Calculated properties

1. orthorhombic TaWO5 (Pba2): r2SCAN+U theoretical density 8.53 g/cm^3, energy above the convex hull of competing phases 43 meV per atom